{"formula": "Ag2HgSiSe2S2", "sg": "Fmm2", "case": "S vacancy", "xc": "r2SCAN with HSE06 band edges", "remark": "further charges may be stable", "(0/2+) thermodynamic transition level above the valence band edge [eV]": 0.42, "(0/2+) thermodynamic transition level below the conduction band edge [eV]": 0.64}
{"formula": "ZnAs2O4", "sg": "P21/c", "case": "Al on Zn's site", "xc": "r2SCAN+rVV10 with HSE06 band edges", "photoluminescence linewidth at 300 K for recombination of a valence-band hole with the defect in charge state 0 [eV]": 0.72}
{"formula": "Mg₅ZnSn", "sg": "P4/mmm", "xc": "r2SCAN", "elastic shear modulus [GPa]": 24.2, "E-modulus [GPa]": 61.8, "lateral contraction ratio ν": 0.28, "ρ_calc [g cm⁻³]": 3.34, "bulk modulus B [GPa]": 46.6, "universal anisotropic index": 0.31}
{"formula": "AlCr₃VS₈", "sg": "R3m", "xc": "r2SCAN", "first-neighbor distance r(Al–S) [Å]": 2.26, "first-neighbor distance r(V–S) [Å]": 2.26, "first-neighbor distance r(Cr–S) [Å]": 2.34}
{"formula": "AgCdGaTe₃", "sg": "Cc", "case": "wavelength: 980, thickness: 1000, diameter: 20, bias: 1, gap: HSE06, bands: hse06", "xc": "HSE06, with r2SCAN's spin-orbit correction", "computed photodiode band gap [eV]": 0.90}
{"formula": "Mn₇Al₁₂", "sg": "P1̄", "xc": "r2SCAN", "elastic modulus c44 [GPa]": 79.4, "elastic modulus c55 [GPa]": 71.7, "elastic modulus c66 [GPa]": 80.9, "elastic modulus c14 [GPa]": 0.2, "elastic modulus c15 [GPa]": -9.6, "elastic modulus c16 [GPa]": 3.0}
{"formula": "A15 elemental iron", "xc": "PBEsol+DMFT", "maximum long-time d-shell magnetic moment in the paramagnetic phase [μ_B]": 1.845, "max. d-shell μ_inst [μ_B]": 2.405, "quasiparticle mass enhancement factor m*/m_b": 4.599}
{"formula": "CoNi₃Si₈", "sg": "Cmmm", "case": "biaxially strained by +2.25% in the (010) plane", "xc": "r2SCAN", "longest Co–neighbour distance in the first coordination sphere [Å]": 2.318, "ε_⊥ (normal to the (010) plane) [%]": -2.500}
{"formula": "TiMo₂Al₂", "sg": "P4/mbm", "xc": "optB88-vdW", "volume per atom [Å³/atom]": 16}
{"formula": "YAuGe", "sg": "P6̄2m", "xc": "r2SCAN", "Y 4d orbital occupancy per atom": 2.1, "E_F-referenced center of mass of the occupied Y 4d partial DOS [eV]": -2.94, "Au 5d orbital occupancy per atom": 9.6, "E_F-referenced center of mass of the occupied Au 5d partial DOS [eV]": -5.23, "Ge 4s orbital occupancy per atom": 1.4, "E_F-referenced center of mass of the occupied Ge 4s partial DOS [eV]": -9.07}
{"formula": "CuIn₅S₈", "sg": "P4̄2m", "xc": "r2SCAN", "formation energy per atom [eV atom⁻¹]": -0.7}
{"formula": "La₂Ir₂Ge", "sg": "C2/c", "xc": "r2SCAN", "bare Drude plasma energy [eV]": 2.41, "unscreened plasma energy (minimum over polarisation directions) [eV]": 2.15, "energy of the lowest plasmon mode [eV]": 12.39, "absorptance averaged over the solar spectrum in the opaque limit [%]": 47, "daylight transmission at 10 nm thickness [%]": 26, "width of the hyperbolic frequency range [eV]": 0.00}
{"formula": "Rb₂PBr₅", "sg": "I4mm", "xc": "PBEsol", "bulk modulus [GPa]": 12}
{"formula": "Ba₄HfTi₃O₁₂", "sg": "I4mm", "case": "valence-band holes", "xc": "HSE06 + spin-orbit coupling", "Seebeck coefficient S at T = 900 K and doping concentration 1e+18 cm⁻³ [μV K⁻¹]": 790, "Seebeck coefficient S at T = 900 K and doping concentration 1e+19 cm⁻³ [μV K⁻¹]": 591, "Seebeck coefficient S at T = 900 K and doping concentration 1e+20 cm⁻³ [μV K⁻¹]": 394, "Seebeck coefficient S at T = 900 K and doping concentration 1e+21 cm⁻³ [μV K⁻¹]": 207}
{"formula": "Co2Al5", "sg": "P63/mmc", "case": "Mn substituting for Co (6-fold site), 1 in 8", "xc": "PBEsol", "substitution energy [eV]": 1.7}
{"formula": "Mn₃AlB₄", "sg": "Pmmm", "case": "biaxially strained by +2% in the (001) plane", "xc": "LDA", "energy relative to the unstrained structure [meV per atom]": 10.23, "mean in-plane normal stress in the tension-positive convention [GPa]": 10.06}
{"formula": "Zr₂N", "sg": "P3̄m1", "xc": "SevenNet-0 (machine-learned potential)", "formation energy per atom [eV atom⁻¹]": -1.3}
{"formula": "NaZnPOS₃", "sg": "P1", "xc": "r2SCAN", "electron effective mass along a direction 13° from [011̄] [m_0]": 0.68, "electron effective mass along a direction 20° from [11̄1̄] [m_0]": 1.0, "electron effective mass along a direction 9° from [101] [m_0]": 1.5}
{"formula": "C9H11Cl3N2O3", "sg": "P-1", "xc": "r2SCAN+rVV10 shifted to the HSE06 gap", "refractive index extrapolated to infinite wavelength": 1.68, "ε_inf": 2.83, "real part of the complex refractive index at 589 nm": 1.71, "optical anisotropy Δn in the long-wavelength limit": 0.201, "birefringence (λ = 589 nm)": 0.219, "ν_d": 36}
{"formula": "Bi₂MgIrO₆", "sg": "P2₁/c", "xc": "r2SCAN", "EFG V_zz (Bi) [×10²¹ V/m²]": -21.5, "asymmetry parameter η of the Bi EFG tensor": 0.84, "abs(C_Q) for Bi [MHz]": 219, "highest ν_NQR(Bi) [MHz]": 34.4, "EFG V_zz (Mg) [×10²¹ V/m²]": 0.72, "asymmetry parameter η of the Mg EFG tensor": 0.80}
{"formula": "Rb3TaO3(O2)", "sg": "P21/c", "case": "(10-1) surface", "xc": "r2SCAN", "remark": "perhaps lowered by a distortion", "γ_surf [J/m^2]": 0.3}
{"formula": "MoSe₂Cl₁₂", "sg": "Fdd2", "xc": "r2SCAN+U+rVV10 shifted to the HSE06 gap", "refractive index extrapolated to infinite wavelength": 2.25, "ε_inf": 5.05, "real part of the complex refractive index at 589 nm": 2.46, "optical anisotropy Δn in the long-wavelength limit": 0.090, "birefringence (λ = 589 nm)": 0.125, "photon energy at which the direct absorption coefficient reaches 1 μm⁻¹ [eV]": 2.39}
{"formula": "Na2LaBiS4", "sg": "P2/m", "xc": "r2SCAN+rVV10 shifted to the HSE06 gap", "computed excess of the optical onset over the energy gap [eV]": 0.44, "photon energy at which the direct absorption coefficient reaches 10 μm⁻¹ [eV]": 3.63, "direct contribution to the absorption coefficient at 589 nm [per μm]": 0.00, "photovoltaic efficiency limit of a 0.5 μm film from direct optical transitions [%]": 4.2}
{"formula": "Nb₈Au", "sg": "I4/mmm", "xc": "r2SCAN", "a-axis lattice constant [Å]": 9.739, "cell parameter along the c axis [Å]": 3.403, "ρ_calc [g cm⁻³]": 9.675, "⟨d_NN⟩ [Å]": 2.834, "shortest Nb nearest-neighbour distance [Å]": 2.808, "longest Nb–neighbour distance in the first coordination sphere [Å]": 3.403}